With r2SCAN, we obtain for FeZrN2 [R-3m] a magnetic moment of 0.00 μB per formula unit.
With HSEsol, we obtain for MnNi5 [Cmmm] a magnetic moment of 7.66 μB per formula unit.
Calculations on EuCo2P2 [I4/mmm] with optPBE-vdW yield a magnetic moment of 7.93 μB per formula unit.
Calculations on Fe3Sn [P6_3/mmc] with PBEsol yield a magnetic moment of 6.6 μB per formula unit.
With r2SCAN, we obtain for Ca2BiH [R-3m] a magnetic moment of 0.00 μB per formula unit.
Calculations on K3SbSe4 [R3c] with r²SCAN+rVV10 yield a magnetic moment of 0.00 μB per formula unit.
With PBEsol, we obtain for Fe3NiO4 [Pmmm] (remark: another spin order may be lower) a magnetic moment of 13.97 μB per formula unit.
Calculations on L12 ThRh3 with PBEsol yield a magnetic moment of 0.00 μB per formula unit.